Calculated properties

| compound | symmetry | method | colour parameter L* | a* | b* (CIELAB color) | C* |
|---|---|---|---|---|---|---|
| Cu1 Sb1 V1 | P4/nmm | r²SCAN | 75 | 1 | -2 | 2 |
| Ag1 Ca3 Cu8 | R3m | r²SCAN | 82 | 3 | 7 | 8 |
| Ag1 Ba2 Zn3 | Cm | r²SCAN | 81 | -2 | -2 | 3 |
| Ca2 Ga4 Ni3 | Fmmm | r²SCAN | 83 | 0.00 | 8 | 8 |